According to r2SCAN+rVV10, ZrGdSb (I4/mmm) has a size of the Zr NMR quadrupolar coupling C_Q of 0.560 MHz, a highest Zr NQR frequency of 0.153 MHz, an electric field gradient V_zz at Sb of 2.24 ×10²¹ V/m², an electric field gradient asymmetry η at the antimony nucleus of 0.00, a size of the Sb NMR quadrupolar coupling C_Q of 29.4 MHz and a highest Sb NQR frequency of 8.81 MHz.
At the r2SCAN with HSE06 band edges level, a native Si interstitial in 6H-SiC (P6_3mc) (remark: further charges may be stable) shows a ZPL position for hole capture by a center of charge +3 of 1.63 eV, a reorganization energy for hole capture by the q = +3 defect of 0.19 eV, an avg. phonon energy (h⁺ capture at q = +3) of 89 meV, a lower limit on the Huang–Rhys factor for hole capture by a center of charge +3 of 2.1, a classical activation barrier to radiationless hole capture at a centre of charge +3 of 2.80 eV and a PL peak position for radiative hole capture by the +3 charge state of 1.45 eV.
According to r2SCAN+rVV10, a face-centered cubic Au (110)/β-ZrMo2O8 (001) stack, coincidence cell 2 has a minimum interfacial distance of 2.41 angstrom and an interface dipole of -0.125 eV.
According to HSE06, cubic PbTiO3 (Pm-3m) has a theoretical band gap of 2.7 eV.
At the r2SCAN level, In3AuBa2 (Cm) (pressure: 8 GPa) shows a min. optical phonon freq. at Γ (imag. as negative) of 57.58 cm⁻¹.
At the r2SCAN+rVV10 level, NbNaRb2Te4 (I-42m) shows a m*_DOS (electrons) of 0.80 m_e, a conduction-band effective DOS at 300 K of 1.8e+19 cm^-3, an energy separation between the two lowest conduction bands of 0.04 eV, a m_h of 0.76 m_e, a hole DOS mass m_dh of 1.6 m_e and a hole effective density of states (Nv) at 300 K of 4.9e+19 cm^-3.
According to r2SCAN, In3PdBa (Cmcm) has a bare conduction-electron plasma energy E_p of 3.87 eV, a lowest principal unscreened plasma frequency of 3.43 eV, an energy of the lowest plasmon mode of 10.35 eV, a Q_LSP (−ε′/ε″) at 633 nm of 0.64, an opaque-surface solar absorptance α_sol of 38 % and a luminous transmittance of a 10 nm thick film of 38 %.
At the HSE06 level, Ca on the Si site in non-crystalline N57.14Si42.86 (arithmetic mean over sites) (remark: this method failed its lab check in oxides; a learned potential made the glass; the carrier often lies away from the defect) shows an E(-2/0) - E_VBM of 1.37 eV and an E_CBM - E(-2/0) of 2.84 eV.
According to r2SCAN+SOC, Lu2S3O12 (R-3c) has a bandgap (r2SCAN, SOC included) of 6.67 eV.
According to HSE06+SOC, holes in PdAg2CaF6 (C2/m) (remark: The holes are so heavy that they may hop rather than move in bands, which the calculation assumes) has a S (900 K, doping 1e+18 cm⁻³) of 834 uV/K, a S (900 K, doping 1e+19 cm⁻³) of 635 uV/K, a S (900 K, doping 1e+20 cm⁻³) of 436 uV/K and a S (900 K, doping 1e+21 cm⁻³) of 235 uV/K.
According to HSE06+SOC, negative charge carriers (e⁻) in L12 Al3Y (Pm-3m) has a peak relaxation-time-normalized power factor at 900 K of 0.013 ×10¹⁰ W/(m K² s).
According to r2SCAN+U, a random alloy of Ni0.5Mg0.5PdF6 (R-3) has a mean absolute spin magnetic moment within Ni atomic spheres of 1.73 μB.
According to r2SCAN+rVV10, ZrScLa2Sb4 (P2/m) has a size of the Zr NMR quadrupolar coupling C_Q of 5.91 MHz and a highest Zr NQR frequency of 1.70 MHz.
According to r2SCAN, Ga5CuCa6 (Cmmm) has a C44 of 40.0 GPa, a C55 of 42.2 GPa and a C66 of 8.7 GPa.
According to r2SCAN, an Ag3Al/a-HfSiO4 stack (remark: a learned potential made the glass; this method failed a lab check: effective work function on HfO₂) has a gate electrode EWF of 4.13 eV.
At the r2SCAN level, NdCsO2 (P6_3/mmc) (temperature: 300 K) shows a frequency below which phonons contribute 50% of κ_L in 100 nm grains of 80 cm⁻¹ and a frequency below which phonons contribute 90% of κ_L in 100 nm grains of 164 cm⁻¹.
According to r2SCAN+rVV10 with HSE06 band edges, O on the Cl site in Be2Te7Cl6 (Pnnm) (8h position, fractional coordinates 0.14, 0.15, 0.15) has an unpaired electron number in the q = +1 state of 0.00, an unpaired electron number in the q = 0 state of 1 and an unpaired electron number in the q = -1 state of 0.00.
At the r2SCAN level, Ir5Hf2Si3 (Cmc2_1) shows a mean atomic volume of 15 Å³ per atom.
According to r2SCAN+U, Ni(VO)2(PO4)2·4H2O (I4/m) has an energy above hull (E_hull) of 0.0 meV/atom and a ρ of 2.92 g/cc.
At the r2SCAN level, BaSiO3 (C2/c) shows an α_e of 2.98, a polaron binding energy for electrons of 147 meV, an electron polaron mass of 0.89 m_e, a hole Fröhlich parameter α_h of 15.4 and a ⟨ħω_LO⟩ of 47 meV.
According to r2SCAN+rVV10, hexagonal BN (temperature: 600 K) has a median group velocity v_g of the heat carriers in the direction of maximum thermal conductivity of 9.8 km s⁻¹ and a median lifetime of phonons carrying heat along the best-conducting direction of 2.8 ps.
According to r2SCAN0, Ag2TeF6 (P4_2/mnm) has a theoretical band gap of 5.0 eV.
According to r2SCAN, TiAg2BaS4 (I222) has an incompressibility of 41 GPa.
At the r2SCAN+U level, TlFe3(SO4)2(OH)6 (R-3m) shows a vibrational contribution to the free energy at 50 K of 133 meV/atom, a vibrational contribution to the free energy at 100 K of 132 meV/atom, a vibrational contribution to the free energy at 200 K of 124 meV/atom, a vibrational contribution to the free energy at 298 K of 110 meV/atom, a vibrational contribution to the free energy at 600 K of 39 meV/atom and a vibrational contribution to the free energy at 1000 K of -103 meV/atom.